MoSi2C3 [Imm2, #44] | SevenNet-l3i5 (machine-learned potential) | conventional cell volume 134.8 Å³ | number of formula units Z 2
Ni3Fe [I4/mmm, #139] | DFT-PBEsol | conventional cell volume (Z = 2) 84.63 Å³ | volume per atom 10.58 Å³
TiMn2Rh3 [Cmmm] | DFT-r2SCAN | conventional cell volume 342.5 Å³ | number of atoms in the cell 24
HfV3 [Fm-3m, #225] | DFT-r2SCAN | conventional cell volume 244.5 Å³ | number of formula units Z 4
SnSi3 [Pmmn, #59] | DFT-HSE06 | conventional cell volume 186.7 Å³ | number of formula units Z 2
Hg4ZnSeTe4 [R3m, #160] | GAM | conventional cell volume (hexagonal axes) 1096 Å³ | number of formula units Z 3
CdZn5S4Se2 [P3m1, #156] | MACE-MPA-0+D3(BJ) (machine-learned potential) | conventional cell volume (Z = 1) 257.5 Å³
RuIrNi4Al2C [P4/mmm, #123] | DFT-r2SCAN | conventional cell volume (18 atoms) 209.4 Å³
PdHf8Ti15O48 [Cm, #8] | DFT-r2SCAN | conventional cell volume 1650 Å³ | number of atoms in the cell 144 | volume per atom 11.46 Å³
ZnFe7N2 [I4/mmm, #139] | DFT-r2SCAN | conventional cell volume (20 atoms) 222.6 Å³
Si4CGe3 [Amm2] | PET-OMAD-S (machine-learned potential) | conventional cell volume (Z = 2) 292.3 Å³ | volume per atom 18.27 Å³
Na4CdP2 [Cc, #9] | r²SCAN+rVV10 | conventional cell volume 585.8 Å³ | number of atoms in the cell 28